Simulation summary

[DFT-r2SCAN] orthorhombic GeO₂ [Ama2], calculated at 300 K: volumetric specific heat at constant volume = 1.78 MJ/(m³ K)